monoclinic Ca₂Si₅N₈ [No. 9] by DFT (r2SCAN) → electronic permittivity 4.06, ionic permittivity 6.77, refractive index 2.01, birefringence 0.024, reflectance below the gap 0.113, electronic polarisability 21.7 Å³ per formula unit
NdSeF [P4/nmm] by r2SCAN+D4 → volume 19 Å³/atom
Ba2Fe2OS2F2 [I4/mmm], at 300 K by DFT (r2SCAN) → frequency below which heat is carried in 100 nm grains (50%) 70 cm-1, frequency below which heat is carried in 100 nm grains (90%) 226 cm-1
tetragonal NbTi₂Mo₅ [No. 139] by DFT-PBEsol → lowest optical phonon at the zone centre (negative if imaginary) 175.4 cm⁻¹, resistivity from phonons at 300 K (in the basal plane) 9.096 μΩ cm, resistivity from phonons at 300 K (along c) 8.799 μΩ cm, electron-phonon coupling constant λ 0.489, electrons' mean free path at 300 K 7.074 nm